First-principles data

PdNi5 (Cmmm, orthorhombic) / DFT (r2SCAN) / conventional cell volume (12 atoms): 136.0 Å³
Pd4Ti3 (I4/mmm, tetragonal) / DFT (r2SCAN) / conventional cell volume (Z = 2): 217.3 Å³
AlSi2S (P-3m1, trigonal) / hybrid DFT (HSE06) / conventional cell volume: 178.7 Å³ / number of atoms in the cell: 8
cubic CsPbCl3 (Pm-3m) / r2SCAN+D3(BJ) / conventional cell volume (Z = 1): 179.8 Å³ / volume per atom: 35.96 Å³
CrPbLi2O4 (I-42m, tetragonal) / DFT-PBEsol / conventional cell volume: 190.9 Å³ / number of atoms in the cell: 16 / volume per atom: 11.93 Å³
Sc3Rh (Pnma) / PET-OMat-S (machine-learned potential) / conventional cell volume (16 atoms): 344.9 Å³
Hg2ZnSSe2 (P3m1, trigonal) / PET-OMat-S (machine-learned potential) / conventional cell volume (6 atoms): 131.1 Å³ / volume per atom: 21.86 Å³
Ta8MnLi7O24 (C2/m, monoclinic) / DFT (r2SCAN) / conventional cell volume (80 atoms): 890.4 Å³
YCaGe3 (Pmmn, orthorhombic) / DFT (r2SCAN) / conventional cell volume: 225.9 Å³ / number of formula units Z: 2
BeSnPBi (Cc, monoclinic) / hybrid DFT (HSE06) / conventional cell volume: 391.1 Å³ / number of formula units Z: 4
PtRhLa2Ge4 (Amm2, orthorhombic) / DFT (r2SCAN) / conventional cell volume (Z = 2): 334.7 Å³ / volume per atom: 20.92 Å³
Ir5Nb4Ti (P4/mmm, tetragonal) / DFT (r2SCAN) / conventional cell volume: 156.5 Å³ / number of formula units Z: 1
GaBNSb (Pmm2, orthorhombic) / DFT-PBEsol / conventional cell volume (Z = 1): 67.00 Å³
MgGe3Se4 (R3, rhombohedral) / B3LYP / conventional cell volume (hexagonal axes): 656.4 Å³ / number of formula units Z: 3
Ga2IrBa (Cmcm, orthorhombic) / SevenNet-0 (machine-learned potential) (remark: doubtful: it relaxed to a cell whose proportions differ from the given one's by over 8%) / conventional cell volume: 373.3 Å³ / number of formula units Z: 4
clinopyroxene MgGeO3 (C2/c) / PBEsol+D3(BJ) / conventional cell volume (Z = 8): 434.2 Å³
AcCeN2I (P21/m, monoclinic) / r2SCAN+rVV10 / conventional cell volume (10 atoms): 258.0 Å³ / volume per atom: 25.80 Å³
Zn4CaO5 (C2/m, monoclinic) / hybrid DFT (HSE06) / conventional cell volume (20 atoms): 210.6 Å³
HfAg2Te3 (C2/m, monoclinic) / r2SCAN+rVV10 / conventional cell volume: 660.2 Å³ / number of atoms in the cell: 24 / volume per atom: 27.51 Å³
CoMgLa (Cmcm, orthorhombic) / DFT (r2SCAN) / conventional cell volume: 292.7 Å³ / number of atoms in the cell: 12
CrFe3O6 (I-4m2, tetragonal) / r2SCAN+U / conventional cell volume: 876.0 Å³ / number of atoms in the cell: 80
InTi4N5 (P-31m) / DFT (r2SCAN) / conventional cell volume: 677.4 Å³ / number of atoms in the cell: 60
GaPtLa (P-6m2, hexagonal) / DFT (r2SCAN) / conventional cell volume: 68.58 Å³ / number of formula units Z: 1
HgPdF6 (R-3, rhombohedral) / DFT-PBEsol / conventional cell volume (hexagonal axes): 334.0 Å³ / number of formula units Z: 3
TiZrSe4S2 (Pm, monoclinic) / vdW-DF-cx / conventional cell volume: 167.9 Å³ / number of formula units Z: 1
Gd(NO3)3·6H2O (P-1) / r2SCAN+rVV10 / conventional cell volume (62 atoms): 584.7 Å³ / volume per atom: 9.430 Å³
MgBaAsH (P4/nmm, tetragonal) / hybrid DFT (HSE06) / conventional cell volume (8 atoms): 184.4 Å³
C6H5NO2S3 (P21/c, monoclinic) / r2SCAN+rVV10 / conventional cell volume: 807.8 Å³ / number of atoms in the cell: 68 / volume per atom: 11.88 Å³
Tl2TeS3 (Pnma, orthorhombic) / r2SCAN+rVV10 / conventional cell volume: 771.8 Å³ / number of formula units Z: 4
Ga4HgZnAg2Y2 (C222, orthorhombic) / HISS / conventional cell volume (20 atoms): 392.3 Å³
Sr3PbO4 (R3m) / DFT (r2SCAN) / conventional cell volume (hexagonal axes): 419.3 Å³ / number of atoms in the cell: 24
Ni3Ga2Al (P6/mmm) / DFT (r2SCAN) / conventional cell volume (Z = 1): 82.86 Å³